Computed values

- Rh2MoTi3 in P4/mmm, tetragonal: PET-OMat-S (machine-learned potential) cell volume (6 atoms) 91.37 Å³
- LaPoCl in P4/nmm, tetragonal: r2SCAN+rVV10 cell volume 177.7 Å³, number of formula units Z 2